Q: What does r²SCAN give for ordered ZnTe₀.₅S₀.₅ [P4̄m2]?
A: The average QTAIM atomic volume of Zn is 15.0 Å³, the average QTAIM atomic volume of Te is 37.5 Å³ and the average QTAIM atomic volume of S is 27.9 Å³.

Q: What does r²SCAN give for La₃Ag₄In₇ [C2/m]?
A: The average QTAIM atomic volume of La is 24.5 Å³, the average QTAIM atomic volume of Ag is 24.2 Å³ and the average QTAIM atomic volume of In is 25.1 Å³.

Q: What does r²SCAN give for PaPuO₆ [I4/m]?
A: The average QTAIM atomic volume of Pa is 16.8 Å³, the average QTAIM atomic volume of Pu is 13.4 Å³ and the average QTAIM atomic volume of O is 17.3 Å³.

Task: estimate the r²SCAN result for Y₂ScRu₃ [Cmmm].
Answer: average QTAIM atomic volume of Y 14.0 Å³, average QTAIM atomic volume of Sc 10.5 Å³ and average QTAIM atomic volume of Ru 24.0 Å³

Q: What does r²SCAN give for Zr₂Co₂Al [Cmmm]?
A: The average QTAIM atomic volume of Zr is 15.0 Å³, the average QTAIM atomic volume of Co is 18.5 Å³ and the average QTAIM atomic volume of Al is 15.9 Å³.

Task: estimate the r²SCAN result for Zr₉W₄Ni [P6₃/mmc].
Answer: average QTAIM atomic volume of Zr 18.4 Å³, average QTAIM atomic volume of W 24.0 Å³ and average QTAIM atomic volume of Ni 22.8 Å³

Q: What does r²SCAN+rVV10 give for MgHfCl₆ [P3̄1c]?
A: The average QTAIM atomic volume of Mg is 5.4 Å³, the average QTAIM atomic volume of Hf is 11.4 Å³ and the average QTAIM atomic volume of Cl is 30.6 Å³.

Task: estimate the r²SCAN result for Cs₃La(N₃)₆ [P1̄].
Answer: average QTAIM atomic volume of Cs 36.4 Å³, average QTAIM atomic volume of La 18.7 Å³ and average QTAIM atomic volume of N 14.8 Å³

Task: estimate the r²SCAN result for Y₃AuO₆ [P1̄].
Answer: average QTAIM atomic volume of Y 12.4 Å³, average QTAIM atomic volume of Au 17.5 Å³ and average QTAIM atomic volume of O 13.5 Å³

Task: estimate the r²SCAN result for V₅Ga₅Al₂ [C2/m].
Answer: average QTAIM atomic volume of V 12.8 Å³, average QTAIM atomic volume of Ga 17.3 Å³ and average QTAIM atomic volume of Al 12.5 Å³

Q: What does r²SCAN give for trisilver arsenide [I4/mmm]?
A: The average QTAIM atomic volume of Ag is 17.1 Å³ and the average QTAIM atomic volume of As is 20.0 Å³.

Q: What does r²SCAN+rVV10 give for La₈AsP₃S₄ [R3̄m]?
A: The average QTAIM atomic volume of La is 22.6 Å³, the average QTAIM atomic volume of As is 33.4 Å³, the average QTAIM atomic volume of P is 31.8 Å³ and the average QTAIM atomic volume of S is 29.5 Å³.

Task: estimate the r²SCAN+U result for InUBr₆ [R3̄].
Answer: average QTAIM atomic volume of In 30.9 Å³, average QTAIM atomic volume of U 18.9 Å³ and average QTAIM atomic volume of Br 40.6 Å³

Q: What does r²SCAN+rVV10 give for tungsten dioxydifluoride [Cc]?
A: The average QTAIM atomic volume of W is 8.7 Å³, the average QTAIM atomic volume of O is 13.5 Å³ and the average QTAIM atomic volume of F is 13.2 Å³.

Task: estimate the r²SCAN+rVV10 result for FrRbAs₃ [Fmmm].
Answer: average QTAIM atomic volume of Fr 46.8 Å³, average QTAIM atomic volume of Rb 29.3 Å³ and average QTAIM atomic volume of As 36.7 Å³

Task: estimate the r²SCAN result for CaLaRh₂ [P4/mmm].
Answer: average QTAIM atomic volume of Ca 12.7 Å³, average QTAIM atomic volume of La 20.5 Å³ and average QTAIM atomic volume of Rh 25.5 Å³

Q: What does r²SCAN+U give for LaCeBr₅ [P2₁/m]?
A: The average QTAIM atomic volume of La is 23.3 Å³, the average QTAIM atomic volume of Ce is 23.3 Å³ and the average QTAIM atomic volume of Br is 35.7 Å³.

Task: estimate the r²SCAN result for Ti₃WAl [C2/m].
Answer: average QTAIM atomic volume of Ti 12.2 Å³, average QTAIM atomic volume of W 24.7 Å³ and average QTAIM atomic volume of Al 20.8 Å³

Q: What does r²SCAN give for CoIr₃ [Imm2]?
A: The average QTAIM atomic volume of Co is 9.6 Å³ and the average QTAIM atomic volume of Ir is 14.9 Å³.

Task: estimate the r²SCAN result for ScZrIrZn [F4̄3m].
Answer: average QTAIM atomic volume of Sc 10.4 Å³, average QTAIM atomic volume of Zr 14.2 Å³, average QTAIM atomic volume of Ir 28.8 Å³ and average QTAIM atomic volume of Zn 17.6 Å³

Task: estimate the r²SCAN result for Ag₃GaS₃ [P2₁/c].
Answer: average QTAIM atomic volume of Ag 19.7 Å³, average QTAIM atomic volume of Ga 12.2 Å³ and average QTAIM atomic volume of S 24.3 Å³

Q: What does r²SCAN+rVV10 give for Na₂Cr₂TiTe₆ [C2/m]?
A: The average QTAIM atomic volume of Na is 10.1 Å³, the average QTAIM atomic volume of Cr is 12.2 Å³, the average QTAIM atomic volume of Ti is 11.1 Å³ and the average QTAIM atomic volume of Te is 41.4 Å³.

Task: estimate the r²SCAN+rVV10 result for Li₂CaUTe₄ [P2/m].
Answer: average QTAIM atomic volume of Li 4.3 Å³, average QTAIM atomic volume of Ca 14.4 Å³, average QTAIM atomic volume of U 22.8 Å³ and average QTAIM atomic volume of Te 46.7 Å³

Q: What does r²SCAN give for LaPdAl₅ [P4/mmm]?
A: The average QTAIM atomic volume of La is 21.7 Å³, the average QTAIM atomic volume of Pd is 34.3 Å³ and the average QTAIM atomic volume of Al is 16.2 Å³.